First-principles data

Task: estimate the PBEsol result for Sc2AlN3 (I4/mmm) (1.5 GPa).
Answer: min. optical phonon freq. at Γ (imag. as negative) 151.2 1/cm

Task: estimate the r²SCAN result for V4Cr3Ru (Pmmm).
Answer: elastic constant C44 133 GPa, elastic constant C55 78.9 GPa and elastic constant C66 58.4 GPa

Task: estimate the r²SCAN result for a neutral Zr vacancy defect (Vac_Zr) in ZrNi4Ag (F-43m) (periodic cell with 24 atoms).
Answer: mean radial shift ⟨Δr⟩ of the defect's first neighbours (negative if inward) -0.021 Å and maximum displacement of a host atom from its unrelaxed position 0.136 Å

Task: estimate the HSE06 result for LaAgOS (P4/nmm).
Answer: electronic dielectric constant 5.85, n 2.42, n_max − n_min 0.079, sub-bandgap reflectance 0.172 and clamped-ion polarisability 11.1 Å³ per formula unit

Q: What does r²SCAN give for InTiTaO6 (P312)?
A: The theoretical density is 6.97 g/cm^3, the energy relative to the most stable decomposition products is 42 meV per atom and the cohesive energy (E_coh) is 6.39 eV atom⁻¹.

Q: What does r2SCAN+SOC give for mobile holes (h⁺) in NbRhSn half-Heusler (remark: The undoped crystal's own electrons and holes change the coefficient by 10 μV/K or more up to 10¹⁹ per cm³ at 900 K, and the second set's often at heavier doping and lower temperature too. Those values hang on the gap, and on giving electrons and holes the same relaxation time. HSE06 gives these bands a gap of 1.28 eV)?
A: The thermopower S with 1e+18 carriers/cm³ at 300 K is 550 uV/K, the thermopower S with 1e+19 carriers/cm³ at 300 K is 355 uV/K, the thermopower S with 1e+20 carriers/cm³ at 300 K is 188 uV/K and the thermopower S with 1e+21 carriers/cm³ at 300 K is 107 uV/K.

Task: estimate the r²SCAN result for ZnZrO3 (R-3c).
Answer: conduction-band effective mass 0.50 m₀

Q: What does r2SCAN+rVV10 give for Tl3Ce2YSe6 (C2/m)?
A: The opposite-spin valence band edge below the VBM is 0.54 eV and the onset of opposite-spin states above the bottom of the conduction band is 0.35 eV.